Computed values

| Formula | Space group | Case | Functional | Result |
|---|---|---|---|---|
| AuPt3Ca4 | Pmm2 | - | r2SCAN | Pt 5d electron count per atom (filled states) 9.5; band center ε_5d − E_F of occupied Pt states -2.57 eV; Au 5d electron count per atom (filled states) 9.8; band center ε_5d − E_F of occupied Au states -4.98 eV |
| ZnBaO2 | P3121 | (02-21) facet | r2SCAN | γ_surf 0.9 J m⁻² |